| Formula | Space group | System | Method | Remark | Result |
|---|---|---|---|---|---|
| LaLiS2 | P21/c | absolute temperature 300 K | r²SCAN | - | cubic force at classical thermal amplitudes (% of harmonic) 19; 100 × τ_4ph⁻¹/τ_total⁻¹ for heat-carrying modes 7; percentage of lattice thermal conductivity from wave-like tunnelling 17 |
| WRuO4N | C2/c | - | r2SCAN+rVV10 | - | theoretical bandgap energy 0.1 eV |
| Sc4AuSe3 | P2/c | (110) surface, 9.8 Å film | HISS | - | vacuum work function 3.2 eV |
| LaMg3Sn2 | C2/m | - | r²SCAN | - | mean imaginary part of the interband dielectric function from 800 to 2500 nm 32 |
| CuMnInTe3 | Cm | (010) surface, ending in CuMnInTe3 over CuMnInTe3, from the bulk band edges | HSE06 | - | surface ionization energy 5.4 eV |
| ZrCdF6 | P-31c | - | SevenNet-l3i5 (machine-learned potential) | without LO-TO splitting | highest phonon wavenumber at q = 0 (without LO–TO splitting) 601 cm-1 |
| ZnP | Pbca | - | r²SCAN | - | average volume per atom 17 Å³ per atom |
| Cs2CdSe2O6 | R-3m | - | r²SCAN | - | average on-site harmonic force constant for cesium 47 N/m; average on-site harmonic force constant for cadmium 113 N/m; average on-site harmonic force constant for selenium 566 N/m; average on-site harmonic force constant for oxygen 201 N/m |
| In3CuPt2Sc3 | P-62m | - | r²SCAN | - | product of resistivity and electron mean free path along the least favourable axis 33.9 ×10⁻¹⁶ Ω m² |
| Pd2NbTi | P4/mmm | - | r²SCAN | - | real part of the dielectric function at 633 nm -12; imaginary permittivity ε″ at 633 nm 17 |
| ε-W2C | - | dilute calcium substituting for tungsten | r²SCAN | - | heat of solution ΔH_sol at the solubility limit 1.19 eV; solute-induced volume change 6.4 Å³ per solute atom |
| PdAgTeO6 | P-31c | - | r²SCAN | - | volume scaling exponent of the magnetic moment -0.02; bulk modulus of elasticity 106 GPa |